formula	symmetry	theory	remark	result
Th₂B₃C₂	Cmmm	PBEsol	-	volume of the unit cell (14 atoms) 184.0 Å³; volume per atom 13.14 Å³
Y₂LaSi₆	R-3m	PET-OMat-S (machine-learned potential)	-	cell volume V (hexagonal axes, 27 atoms) 540.1 Å³
MoTlLiO₄	Cm	r2SCAN	-	cell volume V (Z = 2) 250.5 Å³
KRbGe₂H₆	Pm	LAK	-	volume of the conventional unit cell 179.9 Å³; number of formula units Z 1
Ni₂LaH₄	P6/mmm	r2SCAN	-	unit cell volume 70.14 Å³; number of atoms in the cell 7
TeSe₂	C2	PET-MAD-S 1.6+D3(BJ) (machine-learned potential)	doubtful: it relaxed to a cell whose proportions differ from the given one's by over 8%	volume of the unit cell (Z = 2) 172.8 Å³
Li3MnCl6	P21/c	r2SCAN+U	-	volume of the conventional unit cell 405.6 Å³; number of formula units Z 2
Al₃Ga₄N₅AsP	Cm	PBEsol	-	volume of the conventional unit cell (28 atoms) 372.9 Å³; volume per atom 13.32 Å³
Hf3N4	Fd-3m	MACE-MPA-0 (machine-learned potential)	-	cell volume (56 atoms) 735.0 Å³
Mo₄Cr₂NbHf	P4/mmm	r2SCAN	-	unit-cell volume (8 atoms) 122.6 Å³
AlGa₄YN₆	P3m1	PBEsol	-	conventional cell volume 146.2 Å³; number of atoms in the cell 12
LaNi2NO5	P1	r2SCAN+U	-	volume of the conventional unit cell (Z = 8) 907.9 Å³; volume per atom 12.61 Å³
Zn₃Pd₄Y	R-3m	r2SCAN	-	volume of the unit cell (hexagonal axes, 24 atoms) 384.0 Å³
BaLa2GeF4	R-3m	r2SCAN+rVV10	-	unit cell volume (hexagonal axes, Z = 3) 506.6 Å³; volume per atom 21.11 Å³
PtCu6	R-3m	r2SCAN	-	cell volume (hexagonal axes) 254.3 Å³; number of atoms in the cell 21; volume per atom 12.11 Å³
Bi2Te3	R-3m	PBE+D3(BJ)	-	cell volume (hexagonal axes, 15 atoms) 501.7 Å³
Zn₅Ni₆Fe	Cmmm	r2SCAN	-	volume of the conventional unit cell 277.0 Å³; number of atoms in the cell 24; volume per atom 11.54 Å³
Sr3BiAs3	P213	r2SCAN+rVV10	-	unit cell volume 834.7 Å³; number of atoms in the cell 28
Fe2Ge3	P-4c2	HSE06	-	unit-cell volume 298.6 Å³; number of formula units Z 4
YAu5	P-62m	PET-OMat-S (machine-learned potential)	-	unit-cell volume (Z = 1) 116.9 Å³; volume per atom 19.48 Å³
NiPtIr₂	Pmm2	PBEsol	-	conventional cell volume 53.91 Å³; number of formula units Z 1
Ga2PSb	P-4m2	r2SCAN+rVV10	-	unit cell volume 96.19 Å³; number of formula units Z 1
CrPO4	Pnma	r2SCAN+U	-	cell volume V 253.0 Å³; number of formula units Z 4
AuBi₄Te₃	R-3m	r2SCAN+D4	-	unit cell volume (hexagonal axes, Z = 6) 1558 Å³; volume per atom 32.46 Å³
Ba2SrTi3O9	Cmmm	PBE	-	unit cell volume 382.6 Å³; number of formula units Z 2; volume per atom 12.75 Å³
ScTi	Pmma	r2SCAN	-	unit cell volume 82.73 Å³; number of formula units Z 2
C₁₃H₉ClN₄OS	P-1	r2SCAN+rVV10	-	unit cell volume (Z = 2) 611.3 Å³
MoSr₂OS₃	P1	r2SCAN	-	unit cell volume (84 atoms) 1795 Å³
La3MgAlS7	P63	r2SCAN	-	cell volume V 556.6 Å³; number of atoms in the cell 24
CuAsTeSe	Pnma	HSE06+D3	-	volume of the conventional unit cell (Z = 4) 369.0 Å³
cubic perovskite PbCsCl₃	-	SCAN	-	unit cell volume (5 atoms) 179.5 Å³
BiSnCs	P-6m2	r2SCAN+rVV10	-	unit cell volume (6 atoms) 254.0 Å³